compound; space group; method; result
Cs2CaFe(CN)6; Fm-3m; r2SCAN; cell volume (64 atoms) 1289 Å³
PrRuGe; P4/nmm; r2SCAN; "cell volume 129.4 Å³; number of atoms in the cell 6"
titanite-type CaSi2O5; C2/c; LAK; "cell volume V (32 atoms) 323.5 Å³; volume per atom 10.11 Å³"
NaTlZn2P2; P-3m1; PET-OMat-S (machine-learned potential); "unit cell volume 136.4 Å³; number of atoms in the cell 6"